Computed values

Within r²SCAN, Pt7I8Br6 in Cmce is found to have a cell volume per atom of 34.4 Å^3/atom.
Within GGA-PBEsol, monoclinic Ca<sub>4</sub>Cu<sub>2</sub>S<sub>5</sub>O in C2/m, No. 12 is found to have a DOS within ~0.4 eV of E<sub>F</sub> of 0.110 states/eV per atom.
Within r²SCAN, hexagonal BaAg<sub>3</sub>In<sub>2</sub> in P6/mmm, No. 191 is found to have a cell volume per atom of 24.8 Å^3/atom.
an orthorhombic K<sub>3</sub>SeF(100) slab in Pnma, No. 62 was studied in r²SCAN, where its surface energy per unit area equals 0.27 J/m2.